Computed values

- AlVO4 (Cmcm): DFT-HSE06 unit cell volume (Z = 4) 259.1 Å³
- Ca4HfSn3O12 (P-1): SevenNet-l3i5+D3(BJ) (machine-learned potential) unit cell volume 252.4 Å³, number of formula units Z 1, volume per atom 12.62 Å³
- LiC2HO4·H2O (P1): DFT-r2SCAN unit cell volume (11 atoms) 100.4 Å³
- Rh3Mg2In (P4/mmm): DFT-PBEsol unit cell volume 91.09 Å³, number of atoms in the cell 6
- CeAg2Cd (Fm-3m): DFT-r2SCAN (remark: doubtful) unit cell volume 363.9 Å³, number of formula units Z 4
- ThP2C (R-3m): MACE-MPA-0 (machine-learned potential) unit cell volume (hexagonal axes, Z = 9) 601.1 Å³, volume per atom 16.70 Å³
- LiV2O4 (Fd-3m): r2SCAN+U unit cell volume (Z = 8) 558.9 Å³
- LaMn5Ge3 (Cmcm): DFT-r2SCAN unit cell volume (36 atoms) 646.9 Å³
- CsMnCrF7 (C2): r2SCAN+U unit cell volume (80 atoms) 1201 Å³, volume per atom 15.01 Å³
- HfSiC2 (R3m): DFT-r2SCAN unit cell volume (hexagonal axes) 157.2 Å³, number of formula units Z 3
- V3Nb2Al (P4/mmm): HISS+SOC unit cell volume 90.52 Å³, number of atoms in the cell 6, volume per atom 15.09 Å³
- KCdCl3 (Pm-3m): DFT-PBE unit cell volume 144.0 Å³, number of formula units Z 1
- LaYSiSe (R3m): PET-MAD-S 1.6 (machine-learned potential) unit cell volume (hexagonal axes) 329.8 Å³, number of atoms in the cell 12
- B2 MgLa (Pm-3m): DFT-PBEsol unit cell volume 59.59 Å³, number of formula units Z 1, volume per atom 29.80 Å³
- Cs2WSe4 (Fd-3m): DFT-r2SCAN unit cell volume 6087 Å³, number of atoms in the cell 56
- Sc2InAl3Mg3O12 (Cm): SevenNet-0 (machine-learned potential) unit cell volume 472.4 Å³, number of atoms in the cell 42
- BeHgMg2Se4 (R3m): DFT-r2SCAN unit cell volume (hexagonal axes) 592.4 Å³, number of formula units Z 3
- SrCd2As2 (P-3m1): r2SCAN+rVV10 unit cell volume 127.2 Å³, number of atoms in the cell 5
- RhCu2Al4 (Cmmm): PET-OMat-S (machine-learned potential) unit cell volume (Z = 2) 203.7 Å³
- GaBr3 (I222): r2SCAN+D4 unit cell volume (32 atoms) 1049 Å³
- zinc-blende HgTe: DFT-PBEsol unit cell volume (8 atoms) 276.9 Å³
- OF2 (I4_1/amd): r2SCAN+D3(BJ) (remark: doubtful: two programs disagree under rVV10) unit cell volume 395.5 Å³, number of formula units Z 8
- Cs3Bi2I6Cl3 (P-3m1): DFT-HSE06 unit cell volume (Z = 1) 619.6 Å³
- ZrCrGaC (P3m1): DFT-PBEsol unit cell volume 219.1 Å³, number of atoms in the cell 16
- ZnZrRh (P4/nmm): r2SCAN+rVV10 unit cell volume (6 atoms) 97.20 Å³
- KNaSnSi (C2/c): DFT-r2SCAN unit cell volume 1065 Å³, number of formula units Z 8
- NbWS4 (P-6m2): vdW-DF3-opt2 unit cell volume (Z = 1) 110.9 Å³
- LiYbCu2P2 (P-3m1): DFT-PBEsol unit cell volume 85.54 Å³, number of atoms in the cell 6, volume per atom 14.26 Å³
- Si5C (Imm2): DFT-HSE06 unit cell volume (12 atoms) 195.0 Å³, volume per atom 16.25 Å³
- Pb8Bi4IBr3 (R-3m): DFT-PBEsol unit cell volume (hexagonal axes) 1633 Å³, number of atoms in the cell 48
- Fe3Li3Se4 (Cm): DFT-PBEsol unit cell volume 350.8 Å³, number of atoms in the cell 20
- Hf5VC6 (C2/m): DFT-r2SCAN unit cell volume (24 atoms) 284.8 Å³, volume per atom 11.87 Å³